DFT results

BeAuC₂N₃ (#59)
functional: r2SCAN+rVV10
volume of the conventional unit cell: 196.3 Å³
number of formula units Z: 2
volume per atom: 14.02 Å³

SrMg₂Ag₃ (#191)
functional: DFT-r2SCAN
unit cell volume: 136.6 Å³
number of formula units Z: 1
volume per atom: 22.76 Å³

Ba₂Ag₂CuZnF₁₄ (#15)
functional: r2SCAN+U
cell volume V (80 atoms): 1097 Å³

AgNi₂AlO₄ (#121)
functional: r2SCAN+rVV10
volume of the conventional unit cell (16 atoms): 183.8 Å³

Ta₃In (#223)
functional: vdW-DF3-opt2
unit cell volume (Z = 2): 147.2 Å³

Heusler Ni₂FeSi
functional: DFT-PBE
cell volume: 180.4 Å³
number of atoms in the cell: 16

La₂Ru₂Zn₃ (#12)
functional: DFT-r2SCAN
unit cell volume: 281.4 Å³
number of formula units Z: 2
volume per atom: 20.10 Å³

SnGe₂SeTe₂ (#8)
functional: MACE-MPA-0 (machine-learned potential)
volume of the unit cell: 337.4 Å³
number of atoms in the cell: 12

BaZnGa₂ (#166)
functional: DFT-r2SCAN
unit-cell volume (hexagonal axes): 302.2 Å³
number of atoms in the cell: 12

VO (#166)
functional: DFT-r2SCAN
unit cell volume (hexagonal axes): 52.22 Å³
number of formula units Z: 3
volume per atom: 8.704 Å³

CaZn₂GaSi (#107)
functional: TM
cell volume V (10 atoms): 176.9 Å³
volume per atom: 17.69 Å³

SrPb₂Se₃ (#71)
functional: DFT-PBEsol
cell volume V: 348.1 Å³
number of atoms in the cell: 12

Hg2Cd2ZnSe5 (I-4m2)
functional: HSEsol
volume of the conventional unit cell: 538.6 Å³
number of formula units Z: 2

Ni₄Rh₅Zn (#123)
functional: DFT-PBEsol
unit cell volume: 122.9 Å³
number of formula units Z: 1
volume per atom: 12.29 Å³

BaHBrCl (Pm)
functional: WC
conventional cell volume (Z = 2): 204.2 Å³

La4AsO4I (Cmmm)
functional: r2SCAN+rVV10
unit cell volume (20 atoms): 430.8 Å³
volume per atom: 21.54 Å³

Ba6Cu2AuBi3 (Immm)
functional: PET-MAD-S 1.6 (machine-learned potential)
cell volume (24 atoms): 877.9 Å³

TiSn₄Se₁₀ (#12)
functional: rVV10
unit-cell volume (Z = 2): 784.8 Å³

α-quartz SiO₂ (#152)
functional: non-SCC DFTB (tight binding)
unit cell volume (Z = 3): 110.6 Å³

GaNbO₄ (#82)
functional: PET-MAD-S 1.6 (machine-learned potential)
volume of the unit cell (Z = 2): 280.5 Å³

wurtzite InAs
functional: DFT-PBE
unit-cell volume: 117.9 Å³
number of atoms in the cell: 4

HfAu₄Al (#65)
functional: HSE03
volume of the conventional unit cell: 209.7 Å³
number of formula units Z: 2

KNaTe (#62)
functional: r2SCAN+rVV10
unit cell volume: 398.3 Å³
number of atoms in the cell: 12
volume per atom: 33.19 Å³

Ga₄InAs₂Sb₃ (#160)
functional: PET-MAD-S 1.6 (machine-learned potential)
unit-cell volume (hexagonal axes): 828.9 Å³
number of formula units Z: 3